According to r2SCAN+rVV10, SnOF$_2$ in Pca2$_1$ has a mean Bader basin volume (Sn) of 9.7 Å³, a mean Bader basin volume (O) of 12.2 Å³ and a mean Bader basin volume (F) of 14.1 Å³.
According to DFT-r2SCAN, Ir$_2$AlB$_2$ in I4/mmm has a mean Bader basin volume (Ir) of 19.7 Å³, a mean Bader basin volume (Al) of 4.9 Å³ and a mean Bader basin volume (B) of 6.1 Å³.
According to DFT-r2SCAN, Fe$_3$RhAs$_8$ in P2/m has a mean Bader basin volume (Fe) of 10.9 Å³, a mean Bader basin volume (Rh) of 15.5 Å³ and a mean Bader basin volume (As) of 17.7 Å³.
At the DFT-r2SCAN level, Ca$_2$Au$_6$Ge in Fm$\bar{3}$m shows a mean Bader basin volume (Ca) of 13.7 Å³, a mean Bader basin volume (Au) of 24.8 Å³ and a mean Bader basin volume (Ge) of 13.3 Å³.
According to DFT-r2SCAN, Mn$_3$Zn$_{22}$ in C2/m has a mean Bader basin volume (Mn) of 12.4 Å³ and a mean Bader basin volume (Zn) of 14.7 Å³.
At the DFT-r2SCAN level, YCu2Zn2 in P4/nmm shows a mean Bader basin volume (Y) of 15.9 Å³, a mean Bader basin volume (Cu) of 17.0 Å³ and a mean Bader basin volume (Zn) of 16.6 Å³.
At the DFT-r2SCAN level, Mo$_3$B$_2$ in P4/mbm shows a mean Bader basin volume (Mo) of 12.9 Å³ and a mean Bader basin volume (B) of 9.1 Å³.
According to DFT-r2SCAN, CaLa$_3$S$_4$ in Cmmm has a mean Bader basin volume (Ca) of 13.6 Å³, a mean Bader basin volume (La) of 22.7 Å³ and a mean Bader basin volume (S) of 29.5 Å³.
At the r2SCAN+U level, SrBi$_4$Fe$_4$TiO$_{15}$ in Cm shows a mean Bader basin volume (Sr) of 16.7 Å³, a mean Bader basin volume (Bi) of 19.3 Å³, a mean Bader basin volume (Fe) of 8.4 Å³, a mean Bader basin volume (Ti) of 7.4 Å³ and a mean Bader basin volume (O) of 13.6 Å³.
At the DFT-r2SCAN level, ZnScGaO$_4$ in R3m shows a mean Bader basin volume (Zn) of 10.3 Å³, a mean Bader basin volume (Sc) of 8.5 Å³, a mean Bader basin volume (Ga) of 7.8 Å³ and a mean Bader basin volume (O) of 13.1 Å³.
According to DFT-r2SCAN, Na$_4$Au$_2$BiP in Amm2 has a mean Bader basin volume (Na) of 10.5 Å³, a mean Bader basin volume (Au) of 32.8 Å³, a mean Bader basin volume (Bi) of 49.2 Å³ and a mean Bader basin volume (P) of 36.4 Å³.
According to DFT-r2SCAN, Nb9Pt4Ge in I4/mcm has a mean Bader basin volume (Nb) of 15.5 Å³, a mean Bader basin volume (Pt) of 19.9 Å³ and a mean Bader basin volume (Ge) of 18.3 Å³.
At the DFT-r2SCAN level, Mg$_3$Au$_4$In$_7$ in C2/m shows a mean Bader basin volume (Mg) of 7.2 Å³, a mean Bader basin volume (Au) of 29.5 Å³ and a mean Bader basin volume (In) of 24.5 Å³.
According to DFT-r2SCAN, Li$_3$PaPu$_2$Se$_6$ in C2/m has a mean Bader basin volume (Li) of 4.2 Å³, a mean Bader basin volume (Pa) of 21.4 Å³, a mean Bader basin volume (Pu) of 22.1 Å³ and a mean Bader basin volume (Se) of 36.1 Å³.
At the r2SCAN+rVV10 level, Rb3YNp2Te6 in C2/m shows a mean Bader basin volume (Rb) of 29.8 Å³, a mean Bader basin volume (Y) of 16.9 Å³, a mean Bader basin volume (Np) of 24.2 Å³ and a mean Bader basin volume (Te) of 50.5 Å³.
At the r2SCAN+rVV10 level, Rb$_3$Np$_3$ZrSe$_8$ in R$\bar{3}$m shows a mean Bader basin volume (Rb) of 28.8 Å³, a mean Bader basin volume (Np) of 22.3 Å³, a mean Bader basin volume (Zr) of 14.0 Å³ and a mean Bader basin volume (Se) of 37.9 Å³.
According to r2SCAN+U, rhombohedral CsZn2PuBr8 in R-3, #148 has a mean Bader basin volume (Cs) of 42.0 Å³, a mean Bader basin volume (Zn) of 14.0 Å³, a mean Bader basin volume (Pu) of 21.8 Å³ and a mean Bader basin volume (Br) of 39.7 Å³.
At the r2SCAN+rVV10 level, Rb$_2$Au$_2$Se$_3$ in C2/c shows a mean Bader basin volume (Rb) of 28.6 Å³, a mean Bader basin volume (Au) of 29.3 Å³ and a mean Bader basin volume (Se) of 32.9 Å³.
At the DFT-r2SCAN level, Fe$_2$HfSb in Fm$\bar{3}$m shows a mean Bader basin volume (Fe) of 13.5 Å³, a mean Bader basin volume (Hf) of 13.4 Å³ and a mean Bader basin volume (Sb) of 20.1 Å³.
According to r2SCAN+rVV10, C$_4$H$_5$LiO$_6$ in P2$_1$ has a mean Bader basin volume (Li) of 3.0 Å³, a mean Bader basin volume (H) of 3.6 Å³, a mean Bader basin volume (C) of 5.5 Å³ and a mean Bader basin volume (O) of 16.4 Å³.
At the DFT-r2SCAN level, Li$_3$Tc$_2$O$_6$ in C2/m shows a mean Bader basin volume (Li) of 2.9 Å³, a mean Bader basin volume (Tc) of 9.9 Å³ and a mean Bader basin volume (O) of 12.9 Å³.
At the DFT-r2SCAN level, FeRh$_2$Zn in P4/mmm shows a mean Bader basin volume (Fe) of 10.0 Å³, a mean Bader basin volume (Rh) of 16.3 Å³ and a mean Bader basin volume (Zn) of 10.7 Å³.
According to DFT-r2SCAN, Nb$_5$Al$_4$ in P6$_3$/mcm has a mean Bader basin volume (Nb) of 18.4 Å³ and a mean Bader basin volume (Al) of 15.2 Å³.
At the r2SCAN+rVV10 level, C4H5F2NO2 in P21/c shows a mean Bader basin volume (C) of 5.8 Å³, a mean Bader basin volume (H) of 4.9 Å³, a mean Bader basin volume (O) of 14.7 Å³, a mean Bader basin volume (N) of 13.9 Å³ and a mean Bader basin volume (F) of 14.9 Å³.